DFT results

Crystal; Symmetry; System; Functional; Remark; Result
Pnma TiSi(001) on P-4m2 InGaP2(100) [zincblende (110)]; -; -; r²SCAN+rVV10 with HSE06 band edges; this method failed a lab check: a barrier's change between two metals on one substrate; "n-type Schottky barrier 0.80 eV; p-type Schottky barrier 0.99 eV"
Ruddlesden-Popper barium orthoplumbate; I4/mmm, no. 139; holes; r²SCAN + spin-orbit coupling; -; "maximum S²σ/τ at 300 K 39 ×10¹⁰ W/(m K² s); maximum S²σ/τ at 600 K 54 ×10¹⁰ W/(m K² s); maximum S²σ/τ at 900 K 58 ×10¹⁰ W/(m K² s)"